r2SCAN+U+rVV10 predicts that Mn1 Mo1 O4 (I4_1/a) has a magnetic moment per formula unit of 0.00 μB.
r2SCAN+U gives Mg1 O6 V1 Y2 (P2_1/c) a net moment per formula unit of 1.0 μB.
r²SCAN gives Al2 La1 Mg4 (P4_2/mnm) a net magnetic moment of 0.00 μB per formula unit.
r²SCAN predicts that MnFe2Ge3 (Cmmm) has a total spin moment per formula unit of 0.00 μB.
r²SCAN predicts that GeSi2N4 (Fd-3m) has a magnetic moment of 0.00 μB per formula unit.
HSE06+D3 gives Br2 Cd1 (Cmcm) a total magnetic moment of 0.00 μB/formula unit.
r²SCAN predicts that Tl2Rh2PuO6 (C2/m) has a magnetic moment per formula unit of 0.00 μB.
PBE gives Cr2Rh4ZnGe (P4/mmm) a magnetic moment of 0.00 μB per formula unit.
r²SCAN predicts that Al10 Co3 Fe7 (P2/m) has a total magnetization per formula unit of 0.00 μB.
r²SCAN predicts that PtGaAl (I4/mmm) has a total spin moment per formula unit of 0.00 μB.
r²SCAN gives Ba3 Li2 O13 V4 (I4/mmm) (remark: another spin order may be lower) a net magnetic moment of 1.89 μB per formula unit.
r²SCAN gives Al1 O4 V1 (I-4) a total magnetic moment of 0.00 μB/formula unit.